[HSE06 + SOC] BiNb3O9 (space group P21/m), holes: absolute Seebeck coefficient S(T = 300 K) at doping level N = 1e+18 cm⁻³ = 647 uV/K, absolute Seebeck coefficient S(T = 300 K) at doping level N = 1e+19 cm⁻³ = 449 uV/K, absolute Seebeck coefficient S(T = 300 K) at doping level N = 1e+20 cm⁻³ = 254 uV/K, absolute Seebeck coefficient S(T = 300 K) at doping level N = 1e+21 cm⁻³ = 85 uV/K
[time-dependent r²SCAN] silver cadmium aluminum sulfide (AgCd2AlS4) (space group I-42m): main EELS peak energy (TDDFT) = 17.4 eV
[r²SCAN+rVV10] K2NaScBi2 (space group Ibam): formation energy relative to the convex hull = 0.0 meV atom⁻¹, cohesive energy = 2.74 eV atom⁻¹, density ρ = 4.37 g cm⁻³, SOC-corrected formation energy = -0.678 eV atom⁻¹
[r2SCAN meta-GGA] V3GeC (space group Cmcm), (130)-oriented surface, Ge-terminated, with 3 V beneath: mean tensile surface stress (τ11 + τ22)/2 = 2.8 N/m
[r2SCAN meta-GGA] calcium lanthanum ruthenium silicide (CaLaRu2Si2) (space group P4mm): density of states at the Fermi level = 0.58 per eV per atom
[r2SCAN meta-GGA] lanthanum magnesium silicide (La3Mg4Si4) (space group Immm): mean imaginary dielectric constant ε₂ due to interband transitions at wavelengths of 800 to 2500 nm = 21
[MS-B86bl] calcium gold oxide (Ca4Au2O) (space group P21/m) (remark: doubtful: it includes the strain energy of another functional's geometry): ΔHf = -1.17 eV atom⁻¹
[r2SCAN meta-GGA] intermetallic Nb6VMo (space group I4/mmm): niobium 4d density of states at the Fermi energy per eV per niobium atom = 0.96, vanadium 3d density of states at the Fermi energy per eV per vanadium atom = 1.23, molybdenum 4d density of states at the Fermi energy per eV per molybdenum atom = 0.64
[r2SCAN meta-GGA] ZnMoN2 (space group P63/mmc): effective mass of holes in the a–b plane = 0.77 m0, mh* (∥ c) = 0.86 m0
[r²SCAN+U] Rb3Mn2Cl4F3 (space group Imm2): splitting between the top valence band and the next same-spin band = 0.00 eV
[r2SCAN meta-GGA] intermetallic Ta6NbRu5 (space group Immm): mean imaginary dielectric constant ε₂ due to interband transitions at wavelengths of 800 to 2500 nm = 42
[r²SCAN+rVV10] chromium aluminum antimonide (CrAlSb2) (space group Imm2), (021)-oriented surface: surface formation energy = 0.84 J m-2